triclinic RhPS [P1] by r²SCAN+rVV10 => volume of the conventional unit cell 360.7 Å³, number of formula units Z 8
NaBa4V3O12 [Im-3m] by PBE+U => unit-cell volume (Z = 2) 533.6 Å³
Zn2SeTe [P3m1] by Stillinger-Weber (force field) => volume of the unit cell 102.5 Å³, number of atoms in the cell 4
hexagonal HgP2 [P63/mmc] by optB86b-vdW => cell volume V (6 atoms) 136.0 Å³, volume per atom 22.66 Å³
rock-salt PbTe [Fm-3m] by GGA-PBEsol => cell volume (Z = 4) 266.4 Å³
orthorhombic AlGa3Sb2As2 [Amm2] by r²SCAN (remark: doubtful: two programs disagree under PBEsol) => conventional cell volume 435.8 Å³, number of formula units Z 2
trigonal Bi4As2S3 [P-3m1] by r²SCAN+rVV10 => unit cell volume 237.3 Å³, number of atoms in the cell 9
monoclinic Hf3TaN2 [P21/m] by r²SCAN => conventional cell volume 176.5 Å³, number of atoms in the cell 12
trigonal Ta2W3Mo4 [P-3m1] by BEEF-vdW => cell volume 147.9 Å³, number of formula units Z 1, volume per atom 16.43 Å³
monoclinic Ag3Au2Sn [C2] by GGA-PBEsol => unit cell volume 211.7 Å³, number of atoms in the cell 12
rhombohedral RbSbTe2 [R-3m] by r²SCAN => volume of the conventional unit cell (hexagonal axes, 12 atoms) 452.9 Å³
IrNi2Pt2Al5 [Cm] by GGA-PBE => volume of the unit cell (Z = 2) 297.4 Å³